Computed values

tetragonal Al2TiS4 (P4122, #91) (nonmagnetic calculation) was studied in r2SCAN+rVV10, where its density equals 3.05 g/cm³, its cohesive energy equals 4.81 eV/atom and its states at Fermi level equals 0.426 per eV per atom.